DFT results

compound  space group  theory  result
Cs1 In5 Te8  C2/m, monoclinic  r2SCAN+rVV10  zz component of the Cs electric-field-gradient tensor in its principal axis system -5.49 ×10²¹ V/m²; quadrupole asymmetry parameter for cesium 0.46; Cs NQCC (absolute value) 0.455 MHz; highest-frequency Cs NQR line 0.095 MHz
Ca2 Ga3 Ge1 Rh4  P-4m2, tetragonal  DFT (r2SCAN)  zz component of the Ca electric-field-gradient tensor in its principal axis system 0.24 ×10²¹ V/m²; quadrupole asymmetry parameter for calcium 0.43; Ca NQCC (absolute value) 0.236 MHz; highest-frequency Ca NQR line 0.050 MHz; zz component of the Ge electric-field-gradient tensor in its principal axis system -2.67 ×10²¹ V/m²; quadrupole asymmetry parameter for germanium 0.00